Calculations on AlGa3Se4Te2 (space group Cm) with PBEsol yield a cell volume V of 536.3 Å³ and a number of formula units Z of 2.
Calculations on B2 RhZn with SCAN yield a unit cell volume (2 atoms) of 26.28 Å³.
With LDA, we obtain for rock-salt TiN a unit cell volume (Z = 4) of 72.85 Å³ and a volume per atom of 9.106 Å³.
With PET-OMat-S (machine-learned potential), we obtain for α′-NaV$_{2}$O$_{5}$ a unit cell volume of 211.4 Å³ and a number of atoms in the cell of 16.
Calculations on rock-salt ScP (space group Fm-3m) with LDA yield a conventional cell volume (8 atoms) of 140.8 Å³ and a volume per atom of 17.60 Å³.
With WC, we obtain for CuNiP (space group F-43m) a unit cell volume (Z = 4) of 149.2 Å³.
Calculations on NbCoAs (space group Pnma) with PBEsol yield a conventional cell volume of 163.3 Å³ and a number of formula units Z of 4.
Calculations on Mn$_{2}$BrCl$_{4}$ (space group Fdd2) with r2SCAN+U+rVV10 yield a volume of the unit cell (Z = 8) of 1345 Å³.
With PBE+U, we obtain for CdMnTe$_{2}$ (space group Pm) a unit cell volume of 140.0 Å³, a number of formula units Z of 1 and a volume per atom of 35.00 Å³.
Calculations on Ba2SbNbO6 (space group Amm2) with PBE yield a volume of the conventional unit cell (Z = 2) of 337.7 Å³.
Calculations on AgTaBr$_{6}$ (space group C2/m) with r2SCAN+rVV10 yield a conventional cell volume (Z = 2) of 471.7 Å³ and a volume per atom of 29.48 Å³.
With rSCAN, we obtain for HfTaWMo (space group Pmmm) a unit cell volume (4 atoms) of 69.25 Å³ and a volume per atom of 17.31 Å³.
With r2SCAN+rVV10, we obtain for Fr$_{2}$RbAt$_{3}$ (space group P$\bar{3}$m1) a cell volume (Z = 1) of 356.6 Å³.
With PBEsol, we obtain for ZnS (space group P6$_{3}$mc) a conventional cell volume of 614.3 Å³ and a number of atoms in the cell of 32.
With MS0, we obtain for SrTa$_{2}$O$_{6}$ (space group P$\bar{3}$1m) a unit cell volume of 130.9 Å³ and a number of formula units Z of 1.
With r2SCAN, we obtain for BaYCuNiO$_{5}$ (space group P4mm) a cell volume of 109.5 Å³ and a number of atoms in the cell of 9.
With r2SCAN, we obtain for Ca3YbN2I2 (space group P3m1) a unit cell volume of 179.8 Å³, a number of formula units Z of 1 and a volume per atom of 22.47 Å³.
With RPBE, we obtain for PdCrO$_{2}$ (space group R$\bar{3}$m) a unit cell volume (hexagonal axes) of 141.0 Å³ and a number of atoms in the cell of 12.
With r2SCAN, we obtain for LaPrZr$_{2}$O$_{7}$ (space group Imma) a volume of the unit cell of 627.9 Å³, a number of atoms in the cell of 44 and a volume per atom of 14.27 Å³.
With PBE+U, we obtain for Sr$_{4}$Co$_{6}$O$_{13}$ (space group Fmm2) a volume of the unit cell of 1587 Å³ and a number of formula units Z of 4.
Calculations on Hf$_{3}$Ti$_{2}$Sb$_{3}$ (space group P6$_{3}$/mcm) with r2SCAN yield a cell volume (Z = 2) of 322.7 Å³.
With OFR2, we obtain for Ti$_{2}$MoCu (space group Fm$\bar{3}$m) a unit cell volume of 235.1 Å³ and a number of formula units Z of 4.
Calculations on TiBiSe$_{2}$ (space group P$\bar{6}$m2) with r2SCAN yield a volume of the unit cell of 98.53 Å³, a number of formula units Z of 1 and a volume per atom of 24.63 Å³.
Calculations on tavorite LiV(PO$_{4}$)F with r2SCAN+U yield a volume of the conventional unit cell (16 atoms) of 174.6 Å³ and a volume per atom of 10.91 Å³.